First-principles data

1. monoclinic BaSrAu in P2/m, no. 10: DFT-PBEsol (remark: doubtful) enthalpy of mixing ΔH_mix from the P-3m1 end members Ba2Au and Sr2Au 1.571 meV per atom